r²SCAN+rVV10 gives tetragonal Rb4AuBrCl2 [I4/mmm] a mh* (ab plane) of 1.2 mₑ and a hole mass parallel to the c-axis of 31 mₑ.
r²SCAN predicts that tetragonal Hf2Pt2InSb [I-42d] has a mh* (ab plane) of 0.70 mₑ and a hole mass parallel to the c-axis of 0.76 mₑ.
r²SCAN+rVV10 gives RbLiHfSe3 [Cmcm] a hole effective mass along the a axis of 0.20 mₑ, a hole mass parallel to the c-axis of 0.62 mₑ and a b-axis hole effective mass of 4.0 mₑ.
r²SCAN+rVV10 gives rhombohedral Cs3LiNp3S8 [R-3m] a mh* (ab plane) of 6.7 mₑ and a hole mass parallel to the c-axis of 26 mₑ.
r²SCAN+rVV10 gives monoclinic Cu2Ga2Te3S [C2] a hole effective mass at 20 degrees from the direction perpendicular to the ab plane of 0.23 mₑ, a b-axis hole effective mass of 0.57 mₑ and an effective mass of holes at 20° to the a-axis of 1.6 mₑ.
r²SCAN predicts that triclinic Ag2NbV2S6 [P-1] has an effective mass of holes in a direction inclined at 18° to [1−10] of 1.1 mₑ, an effective mass of holes in a direction inclined at 17° to [01−1] of 1.5 mₑ and an effective mass of holes in a direction inclined at 12° to [111] of 1.7 mₑ.
r²SCAN+rVV10 predicts that trigonal CsLiPtBr6 [P312] has a mh* (ab plane) of 7.4 mₑ and a hole mass parallel to the c-axis of 12 mₑ.
r²SCAN gives tetragonal iron thiogallate [I-4] a mh* (ab plane) of 2.3 mₑ.
r²SCAN gives orthorhombic Na2HBO2 [Cmcm] a b-axis hole effective mass of 6.6 mₑ, a hole mass parallel to the c-axis of 8.6 mₑ and a hole effective mass along the a axis of 23 mₑ.
r²SCAN gives tetragonal RbAuO [I4/mmm] a mh* (ab plane) of 28 mₑ and a hole mass parallel to the c-axis of 2.7 mₑ.
r²SCAN+rVV10 gives monoclinic C9H8O [P21/c] an effective mass of holes in a direction inclined at 2° to [101] of 5.2 mₑ, a b-axis hole effective mass of 7.3 mₑ and an effective mass of holes in a direction inclined at 22° to [10−1] of 14 mₑ.
r²SCAN+U predicts that orthorhombic MgNiSnO4 [Imma] has a hole effective mass along the a axis of 0.73 mₑ and a b-axis hole effective mass of 27 mₑ.
r²SCAN predicts that monoclinic RbAu(N3)4 [C2/c] has an effective mass of holes in a direction inclined at 16° to [10−1] of 5.1 mₑ, a b-axis hole effective mass of 7.3 mₑ and a hole effective mass at 21 degrees from the direction perpendicular to the ab plane of 11 mₑ.
r²SCAN+U gives monoclinic Cu2Mn3O8 [C2/m] a mh* (4° from a*) of 5.4 mₑ, a b-axis hole effective mass of 8.1 mₑ and an effective hole mass along a direction tilted 4° from the c axis of 9.2 mₑ.
r²SCAN gives Ga3O3(PO4) [R3m] a mh* (ab plane) of 3.9 mₑ and a hole mass parallel to the c-axis of 2.8 mₑ.
r²SCAN+rVV10 gives orthorhombic KNa2LiBr4 [Cmcm] a hole mass parallel to the c-axis of 2.0 mₑ, a hole effective mass along the a axis of 4.8 mₑ and a b-axis hole effective mass of 7.5 mₑ.
r²SCAN predicts that triclinic CuSn(SO4)2 [P-1] has an effective mass of holes in a direction inclined at 20° to [1−10] of 5.9 mₑ, an effective hole mass along a direction tilted 15° from the c axis of 12 mₑ and an effective mass of holes at 23° to the a-axis of 28 mₑ.
r²SCAN+rVV10 gives KLiCuBr3 [C2/m] a b-axis hole effective mass of 9.6 mₑ, an effective hole mass along a direction tilted 2° from the c axis of 9.8 mₑ and a mh* (2° from a*) of 31 mₑ.
r²SCAN+U predicts that monoclinic Ni(VO)2(PO4)2 [P21/c] has an effective mass of holes normal to the (100) plane of 30 mₑ and a b-axis hole effective mass of 45 mₑ.
r²SCAN gives tetragonal Sr10Mg5W3Mo2O30 [I4/m] a mh* (ab plane) of 3.2 mₑ and a hole mass parallel to the c-axis of 1.8 mₑ.
r²SCAN+U+rVV10 predicts that monoclinic MnInBrCl2 [P21/m] has a b-axis hole effective mass of 3.1 mₑ, an effective hole mass along a direction tilted 6° from the c axis of 4.3 mₑ and a mh* (6° from a*) of 10 mₑ.
r²SCAN gives Mg3Nb2O8 [C2/m] a mh* (29° from a*) of 1.7 mₑ, a b-axis hole effective mass of 4.7 mₑ and an effective hole mass along a direction tilted 29° from the c axis of 8.0 mₑ.
r²SCAN+rVV10 predicts that monoclinic Li2Pb2US6 [C2/m] has a b-axis hole effective mass of 0.60 mₑ, an effective mass of holes at 7° to the a-axis of 0.72 mₑ and a hole effective mass at 7 degrees from the direction perpendicular to the ab plane of 7.9 mₑ.
r²SCAN predicts that RaNiH6 [R-3m] has a mh* (ab plane) of 2.3 mₑ and a hole mass parallel to the c-axis of 0.66 mₑ.